Computed values

Within DFT-r2SCAN, CoNi₂ [C2/m] is found to have a C44 of 117 GPa, a C55 of 111 GPa, a C66 of 62.4 GPa, a C15 of -12.3 GPa, a C25 of -29.4 GPa and a C35 of 48.1 GPa.

Nb₅CuSn₃ [P6₃/mcm] was studied in DFT-r2SCAN, where its minimum Nb–Cu interatomic distance equals 2.60 Å, its distance between nearest niobium atoms equals 2.79 Å and its minimum Nb–Sn interatomic distance equals 2.83 Å.

Ba₁₂Au₅O₂ [C2/m] was studied in DFT-r2SCAN, where its avg. Bader charge (Ba) equals 1.00 e, its avg. Bader charge (Au) equals -1.80 e and its avg. Bader charge (O) equals -1.48 e.

HfCoIrIn [F4̄3m] was studied in DFT-r2SCAN, where its E_form equals -0.57 eV/atom.

CuAu₂PS₄ [P1] was studied in r²SCAN shifted to the HSE06 gap, where its theoretical offset of the absorption onset above the band gap equals 0.61 eV, its photon energy at which the direct absorption coefficient reaches 10 μm⁻¹ equals 2.79 eV, its α at 589 nm (direct transitions only) equals 0.00 per μm and its ideal solar cell efficiency for a 0.5 μm thick absorber with direct absorption only equals 11.2 %.

Within DFT-HSE06, BaTi₃(BO₃)₄ [C2] is found to have a magnitude of the largest Ti magnetic moment within atomic spheres of 0.68 μ_B.

Ti3W2MoB4 [Amm2] was studied in DFT-r2SCAN, where its ratio of absorption cross-section to particle volume for a small sphere suspended in water at wavelengths of 400 to 700 nm equals 11 μm²/μm³ and its ratio of absorption cross-section to particle volume for a small sphere suspended in water at wavelengths of 700 to 1350 nm equals 4.5 μm²/μm³.

Within DFT-HSE06, sodium hexahydroxyplatinate(IV) [P3̄] is found to have a theoretical E_gap of 4.48 eV.

Within PET-MAD-S 1.6 (machine-learned potential), Ba₃ZnInGe₂ [C2/c] is found to have a vt (polycrystal) of 1.917 km/s and a θD^el of 198.6 K.

Within DFT-r2SCAN, Sr₂PdPt [P2₁/m] is found to have a Sr 4d projected DOS at the Fermi level (states/eV per Sr atom) of 0.14, a Pd 4d projected DOS at the Fermi level (states/eV per Pd atom) of 0.061 and a Pt 5d projected DOS at the Fermi level (states/eV per Pt atom) of 0.11.

tetradymite-type Bi₂Te₂Se (calculated at 300 K) was studied in r²SCAN+rVV10, where its third-order force as a percentage of the second-order force for classical thermal displacements equals 19, its % of heat-carrying phonon scattering from 4ph processes equals 8 and its percentage of lattice thermal conductivity from wave-like tunnelling equals 6.

Within DFT-r2SCAN, Hf₂CuGa [Amm2] is found to have a ρλ along the worst axis of 18.9 ×10⁻¹⁶ Ω m².

Zr₅Al₃N [P6₃/mcm] was studied in DFT-PBEsol, where its K0 equals 122 GPa.

Within DFT-r2SCAN, barium calcium tantalate [P3̄m1] is found to have a static dielectric constant κ of 45.2. Experiment gives Ba3CaTa2O9 (P-3m1) a static permittivity of 30 (ceramic, at microwave frequency).

Within DFT-HSE06, LiTiON [Pmmn] is found to have a theoretical direct gap Eg^dir of 2.23 eV and a theoretical electronic band gap Eg with SOC included of 2.23 eV.

Within MACE-MPA-0 (machine-learned potential), TaP [I41md] (-1.6% biaxial strain in the (001) plane) is found to have a lowest zone-center optical phonon frequency (negative if imaginary) of 110.4 cm⁻¹.